Calculated properties

[HSE06] Sc2Co2Si (Immm, No. 71), (100)-oriented surface, 5.6 Å slab: computed band gap = 0.00 eV
[HSE06] CdMn3Se2Te2 (R3m, No. 160), pressure: 2 GPa (remark: not the ground state; doubtful): computed band gap = 0.95 eV
[HSE06] CaSc2ZrO6 (R3, No. 146): computed band gap = 6.13 eV
[HSE06] NaClO2 (C2/c, No. 15): computed band gap = 4.30 eV
[HSE06] CuAgGa2S2Se2 (P1, No. 1): computed band gap = 1.70 eV
[HSE06] Mg2Rh4GaSi (P4/mmm): computed band gap = 0.00 eV
[r²SCANh] CuAuS2 (C2/m): computed band gap = 0.80 eV
[SG4] ZnCdSi2P3As (P1, No. 1): computed band gap = 1.27 eV